GeO2 (space group P42/mnm), Mn migration by the interstitial mechanism, rutile, charge +1, unpaired electrons: 4; HSE (remark: At the lowest form or the saddle a carrier is only weakly bound, and spreads over much of the supercell); migration energy barrier along the [0 0 1] direction: 0.89 eV
SiC, V_Si-mediated N_Si diffusion, 4H, 1+ charge state; r²SCAN (remark: In r2SCAN a form with the empty site further from the guest, or the host further rearranged, lies up to 0.9 eV below the lowest compact form; In r2SCAN the search met a form with two or more host atoms on other elements' sites, 7.3 eV under the path's top; The program warned of excitonic_instability at the lowest form or on the highest hop, so an electronic state may not be the lowest; At the highest saddle the closed shell isn't the lowest electronic state; this method missed its lab check); (0 0 1) in-plane migration barrier: 6.52 eV